Formula & Symmetry & Functional & Result \\
\hline
orthorhombic VMnSi₄ & Cmmm, #65 & r2SCAN meta-GGA & cell volume (12 atoms) 141.8 Å³; volume per atom 11.82 Å³ \\
orthorhombic CaSe₂ & Pna2₁, #33 & DFT (PBEsol) & cell volume 303.4 Å³; number of formula units Z 4 \\
monoclinic LiNiP₄O₁₂ & Cc, #9 & r2SCAN+U & cell volume 896.4 Å³; number of atoms in the cell 72; volume per atom 12.45 Å³ \\
orthorhombic Pt₂GeSi & Pmn2₁, #31 & PET-OMAD-S (machine-learned potential) & cell volume 124.0 Å³; number of formula units Z 2 \\
cubic Ba₂YTaO₆ & - & r2SCAN meta-GGA & cell volume 606.0 Å³; number of atoms in the cell 40 \\
monoclinic Ni₉Cu₂Ag & C2/m, #12 & r2SCAN meta-GGA & cell volume 269.4 Å³; number of formula units Z 2 \\
hexagonal YNi₂Ga & P6₃/mmc, #194 & PET-OMat-S (machine-learned potential) & cell volume 131.2 Å³; number of atoms in the cell 8 \\
trigonal BaSi₂ & P3̄m1, #164 & r2SCAN+SOC & cell volume 76.51 Å³; number of formula units Z 1 \\
tetragonal LaZn₂Ge₂ & I4/mmm, #139 & r2SCAN meta-GGA & cell volume 198.5 Å³; number of formula units Z 2 \\
monoclinic ZrNF & P2₁/c, #14 & r2SCAN meta-GGA & cell volume (12 atoms) 152.0 Å³ \\
hexagonal CrW₃C₂N₂ & P6̄m2, #187 & r2SCAN meta-GGA & cell volume 78.80 Å³; number of atoms in the cell 8 \\
tetragonal MoNi₃Zn₂ & P4/mmm, #123 & DFT-LDA & cell volume (Z = 1) 69.28 Å³ \\
tetragonal KCo₂Se₂ & I4/mmm, #139 & r2SCAN meta-GGA & cell volume (10 atoms) 208.9 Å³ \\
trigonal ScAl₂Si₂ & P3̄m1, #164 & SevenNet-l3i5 (machine-learned potential) & cell volume (5 atoms) 93.36 Å³ \\
monoclinic CeS₂Cl₂ & C2/m, #12 & r2SCAN+rVV10 & cell volume 537.4 Å³; number of atoms in the cell 20 \\
monoclinic Sc₂Te & C2/m, #12 & r2SCAN+rVV10 & cell volume 630.0 Å³; number of formula units Z 8; volume per atom 26.25 Å³ \\
monoclinic Cd₄SeS₂Te & Cm, #8 & PET-OMat-S (machine-learned potential) & cell volume 472.0 Å³; number of atoms in the cell 16 \\
monoclinic ZnAlInS₂Te₂ & C2, #5 & DFT (PBEsol) & cell volume (14 atoms) 374.2 Å³ \\
trigonal NiMoAl₁₀ & P312, #149 & PET-MAD-S 1.6 (machine-learned potential) & cell volume 177.1 Å³; number of formula units Z 1 \\
tetragonal Pd₁₂AuSn₃ & P4/mmm, #123 & MACE-MPA-0 (machine-learned potential) & cell volume (Z = 1) 264.7 Å³ \\
cubic ZnO & F4̄3m, #216 & DFT-LDA & cell volume (8 atoms) 91.37 Å³ \\
Pb4H6Cl10Si4 & P-1 & r2SCAN+D3(BJ) & cell volume (24 atoms) 615.5 Å³ \\
hexagonal Sr₂Pd₅Cd₅ & P6̄m2, #187 & PW91 & cell volume (12 atoms) 259.6 Å³ \\
monoclinic HfTa₂Nb₂C₅ & C2/m, #12 & r2SCAN meta-GGA & cell volume 228.0 Å³; number of atoms in the cell 20 \\